1. Dy2O3 (R-3c, #167): r2SCAN cell volume V (hexagonal axes) 435.0 Å³, number of atoms in the cell 30, volume per atom 14.50 Å³
2. InSnO3Br (Pmmm, #47): PBEsol cell volume V 94.91 Å³, number of formula units Z 1, volume per atom 15.82 Å³
3. BiOF (R-3m): r2SCAN0 cell volume V (hexagonal axes) 275.4 Å³, number of formula units Z 6
4. Rb2GaCrI6 (P-1): r2SCAN cell volume V 395.9 Å³, number of formula units Z 1, volume per atom 39.59 Å³
5. CsNaOs4O12 (I-4m2, #119): r2SCAN cell volume V 515.1 Å³, number of formula units Z 2
6. Ni3Fe (R-3m): EAM (force field) cell volume V (hexagonal axes, 12 atoms) 132.6 Å³
7. W3MoGeSi7 (Imm2): PET-OMat-S (machine-learned potential) cell volume V 332.5 Å³, number of atoms in the cell 24, volume per atom 13.86 Å³
8. NiFe8Te8 (Cmm2): r2SCAN cell volume V 790.5 Å³, number of atoms in the cell 34
9. CaTiO3 (R-3, #148): HSE06 cell volume V (hexagonal axes, 30 atoms) 361.8 Å³, volume per atom 12.06 Å³
10. ordered inverse spinel Mg2VO4 (P4_122, #91): r2SCAN+U cell volume V (Z = 4) 294.0 Å³
11. Al5P3O3 (Pmm2, #25): SevenNet-0 (machine-learned potential) cell volume V (11 atoms) 201.4 Å³
12. CdMg3Zn4Se8 (P3m1, #156): HSE06 cell volume V 400.8 Å³, number of atoms in the cell 16
13. K2BaPtO4 (I-4m2, #119): PBEsol cell volume V 272.0 Å³, number of formula units Z 2
14. C14 Laves phase TiFe2 (P6_3/mmc, #194): EAM (force field) cell volume V 159.2 Å³, number of formula units Z 4
15. ordered MgIn0.75Ga0.25 (P4/mmm, #123): AM05 cell volume V (8 atoms) 174.5 Å³
16. Ag2SeP (R-3m, #166): PBEsol cell volume V (hexagonal axes) 219.7 Å³, number of atoms in the cell 12
17. Hf2InAl (P4/mmm, #123): r2SCAN cell volume V 80.04 Å³, number of formula units Z 1
18. MnBe3 (Pm-3m, #221): LDA cell volume V 32.28 Å³, number of atoms in the cell 4
19. Au2Ga2Te3Se (C2, #5): SevenNet-l3i5 (machine-learned potential) cell volume V 482.3 Å³, number of formula units Z 2, volume per atom 30.14 Å³
20. ZrGeTe4 (Cmc2_1, #36): B3LYP (remark: it relaxed far from the starting structure) cell volume V (24 atoms) 1403 Å³, volume per atom 58.44 Å³
21. Al2NP (P-4m2, #115): PBE+D3(BJ) cell volume V (4 atoms) 58.73 Å³
22. CaMg15W8O40 (Cm): r2SCANh cell volume V 1548 Å³, number of atoms in the cell 128
23. α-Ta2C: r2SCAN-L cell volume V (3 atoms) 41.70 Å³
24. Hf3ZrTe3S2Se3 (Cm, #8): r2SCAN+D3(BJ) cell volume V 646.1 Å³, number of formula units Z 2